r²SCAN+rVV10 predicts that BeSe2O5 (P-1) has a hole mass along an axis tilted 3° from [110] of 1.2 m_e and a hole mass along an axis tilted 8° from [1−1−1] of 14 m_e.
r2SCAN predicts that the barium magnesium platinum germanide Ba2MgPt4Ge3 (P-4m2) has a shortest Pt–Ge bond length of 2.57 Å, a shortest Mg–Pt bond length of 2.64 Å and a shortest Ba–Pt bond length of 3.42 Å.
PBEsol predicts that LiMgLa2Ru2Si4 (C222) (+3% (001) biaxial strain) has an atomic volume of 18.6 Å3/atom.
DD-r²SCANH gives ordered Mg0.25Zn0.75Se (P-43m) a calculated electronic band gap of 3.06 eV.
r2SCAN predicts that LuNi4Cd intermetallic (F-43m) has a Cd 4d orbital occupancy per atom of 9.9 and a barycentre of the filled part of the Cd 4d band referenced to the Fermi energy of -9.15 eV.
r2SCAN predicts that ErNbO4 (C2/c) has a CBM effective mass of 2.00 m_e.
r²SCAN + SOC gives p-type transport in barium palladium aluminum oxide Ba3PdAl10O20 (C2/m) a thermopower at 600 K for a doping level of 1e+18 cm⁻³ of 713 μV K⁻¹, a thermopower at 600 K for a doping level of 1e+19 cm⁻³ of 514 μV K⁻¹, a thermopower at 600 K for a doping level of 1e+20 cm⁻³ of 314 μV K⁻¹ and a thermopower at 600 K for a doping level of 1e+21 cm⁻³ of 101 μV K⁻¹.
r2SCAN predicts that La3Cu2Au (P-3m1) has a G-modulus of 20.1 GPa, an elastic modulus of 54.4 GPa, a Poisson ratio (ν) of 0.35, a calculated density of 8.09 g cm⁻³, a K of 60.7 GPa and a Ranganathan–Ostoja-Starzewski anisotropy index of 0.04.
r2SCAN gives LaMgCd2 intermetallic (Fm-3m) a La-5d N(EF) per eV per La atom of 0.76, a La-4f N(EF) per eV per La atom of 0.12 and a Cd-4d N(EF) per eV per Cd atom of 0.008.
r2SCAN gives Ti2Mn2Ir2GeSi (P-4m2) a Ge 4s orbital occupancy per atom of 1.3, an occupied Ge 4s band center relative to the valence band maximum of -10.63 eV, a Ge 4p orbital occupancy per atom of 3.1, an occupied Ge 4p band center relative to the valence band maximum of -5.06 eV, a Si 3p orbital occupancy per atom of 3.0 and an occupied Si 3p band center relative to the valence band maximum of -5.04 eV.
PBEsol + SOC predicts that the magnesium palladium platinum antimonide MgPdPt4Sb (P4/mmm) has a ρ (I ∥ a) at room temperature of 14 micro-ohm cm and a resistivity parallel to c at room temperature of 14 micro-ohm cm.
r²SCAN+U+rVV10 predicts that CsMo3Br3Cl4 (P-31c) has a 11 component of the elastic stiffness tensor in Voigt notation of 25.8 GPa, a 12 component of the elastic stiffness tensor in Voigt notation of 10.1 GPa, a 13 component of the elastic stiffness tensor in Voigt notation of 10.5 GPa, a 33 component of the elastic stiffness tensor in Voigt notation of 20.0 GPa, a 44 component of the elastic stiffness tensor in Voigt notation of 8.3 GPa and a 15 component of the elastic stiffness tensor in Voigt notation of 4.4 GPa.